Formula; Space group; System; Theory; Remark; Result
C1 Co3 Ge1 Sc1; P6/mmm; -; DFT-r2SCAN; -; "n(Ge 4p) per atom summed over filled states 3.1; normalized first moment of the occupied Ge 4p projected density of states about E_F -4.62 eV; n(C 2p) per atom summed over filled states 3.4; normalized first moment of the occupied C 2p projected density of states about E_F -5.94 eV"
Mg2ZnO3; Cmc21; -; DFT-r2SCAN; -; "average Bader volume per Mg atom 5.0 Å^3; average Bader volume per Zn atom 10.8 Å^3; average Bader volume per O atom 16.7 Å^3"
As1 Ba1 Ge3 Sr3; Pmm2; -; PET-MAD-S 1.6 (machine-learned potential); -; min. optical phonon freq. at Γ (imag. as negative) 47.47 1/cm
Ba1 Gd2 O7 Sc2; P4_2/mnm; -; r2SCAN and HSE06; -; highest polar longitudinal optical phonon frequency 717 1/cm
Ti3PdPt2ZnIn2; Amm2; -; DFT-r2SCAN; -; "elastic constant C44 69.5 GPa; elastic constant C55 71.3 GPa; elastic constant C66 60.4 GPa"
Cd1 O4 Sb2; P4_2/mbc; -; DFT-r2SCAN; -; V/N 17.9 Å3/atom
Ba2 Cs3 Te6 U1; C2/m; -; r2SCAN+rVV10; -; "DOS effective mass m_d* of the conduction band 4.0 m_0; conduction band effective density of states N_c at 300 K 2e+20 cm⁻³; spacing of the two lowest conduction bands in the spin channel of the CBM 0.01 eV; hole effective mass 2.3 m_0; m_h* (DOS) 4.1 m_0; 300 K effective density of valence-band states N_V 2.1e+20 cm⁻³"
RuOBr2; Immm; -; r2SCAN+rVV10 shifted to the HSE06 gap; -; "n(0) 3.44; ε_∞ 11.8; static electronic birefringence 2.098; double refraction for 589 nm light 4.216; direct optical absorption onset E_onset at 1 μm⁻¹ 1.86 eV; theoretical absorption onset relative to the band gap 0.12 eV"
FeZn2InN; P4/mmm; -; DFT-PBEsol; not the ground state; "DOS near E_F (about ±0.2 eV) 0.520 states/eV per atom; spin polarisation in the vicinity of the Fermi level 15.22 %; max. atomic spin moment m_s 0.578 μB"
amorphous GaSiSbTe (atomic ratio Ga:Si:Sb:Te = 27:19:8:46); -; -; r2SCAN+rVV10; "a learned potential made the glass; its conductivities tend to be high"; "Cahill-Watson-Pohl minimum thermal conductivity at T = 300 K 0.35 W/(m K); high-temperature k_min from the Cahill model 0.36 W/(m K); longitudinal elastic wave speed 2.93 km/s; transverse elastic wave velocity 1.68 km/s"
Ca1 In2 O6 Sn1; R3; -; DFT-r2SCAN; signs depend on the cell's orientation; "electronic contribution to the Pockels coefficient r33 0.37 pm/V; electronic contribution to the Pockels coefficient r13 0.15 pm/V; electronic contribution to the Pockels coefficient r11 -0.27 pm/V; electronic contribution to the Pockels coefficient r51 0.16 pm/V; electronic contribution to the Pockels coefficient r41 0.00 pm/V; electronic contribution to the Pockels coefficient r22 -0.06 pm/V"
niobium triselenide (NbSe3); P2_1/m; -; BEEF-vdW, Reuss's bound, as under hydrostatic pressure; -; bulk modulus 17 GPa
RbKZnO2; I4mm; -; AK13; -; "mean electronic dielectric constant ε_∞ 2.519; direction-averaged n(0) 1.587"
Al8 Ca1 Sr3; P3m1; gallium at the aluminum position (site 1 of 4), 1-in-24 replacement; DFT-HSE06; -; DOS near E_F (about ±0.4 eV) 0.409 states/eV per atom
B6 Mg1 Ti2; P6/mmm; -; DFT-r2SCAN; -; "modulus of rigidity 185 GPa; Young's modulus E 431 GPa"
In1 K1 S2; R-3m; -; r2SCAN shifted to the HSE06 gap; -; "direct optical absorption onset E_onset at 1 μm⁻¹ 3.27 eV; theoretical absorption onset relative to the band gap 0.34 eV; direct optical absorption onset E_onset at 10 μm⁻¹ 3.83 eV; direct absorption coefficient at 589 nm 0.00 per μm; limiting efficiency of a 0.5-micrometre-thick solar cell based on the direct absorption spectrum 2.4 %"
SrMn3O4; P21; -; r2SCAN+U; -; theoretical band gap E_g 1.17 eV
HfV6Sn4; R-3m; -; DFT-r2SCAN; -; "n(Hf 5d) per atom summed over filled states 3.2; normalized first moment of the occupied Hf 5d projected density of states about E_F -2.44 eV; n(V 3d) per atom summed over filled states 4.0; normalized first moment of the occupied V 3d projected density of states about E_F -1.67 eV; n(Sn 5s) per atom summed over filled states 1.3; normalized first moment of the occupied Sn 5s projected density of states about E_F -8.35 eV"
C8H10BaN2O7; C2/c; -; r2SCAN+rVV10 shifted to the HSE06 gap; -; "direct optical absorption onset E_onset at 1 μm⁻¹ 5.72 eV; theoretical absorption onset relative to the band gap 0.31 eV; direct optical absorption onset E_onset at 10 μm⁻¹ 5.81 eV; direct absorption coefficient at 589 nm 0.00 per μm; limiting efficiency of a 0.5-micrometre-thick solar cell based on the direct absorption spectrum 0.0 %"
Al3 Co1 Mn2; P4/mmm; -3% (001) biaxial strain; DFT-PBEsol; -; net magnetic moment μ 0.76 μB per atom
Ga2 Mn1 Ti1; P4/mmm; -; DFT-r2SCAN; -; ⟨ε_2^inter⟩ (800–2500 nm) 27
Mg2NF; I41/amd; V on Mg's site; r2SCAN with HSE06 band edges; -; "(3+/2+) triple donor level above the valence band 0.53 eV; (3+/2+) triple donor level below the conduction band 3.08 eV; (2+/1+) double donor level above the valence band 2.02 eV; (2+/1+) double donor level below the conduction band 1.58 eV; (1+/0) donor level above the valence band 2.64 eV; (1+/0) donor level below the conduction band 0.96 eV"
Hf1 Pt9 Ti2; P4/mmm; -; DFT-r2SCAN; -; V/N 15.4 Å3/atom
rhombohedral Ga2O3(0001)/Al(111) interface; -; -; r2SCAN+rVV10; "an idealized interface; this method failed its lab check"; "inverse interfacial capacitance density in the static limit 0.0 m²/F; static EOT adder with relaxed ions 0.0 Å"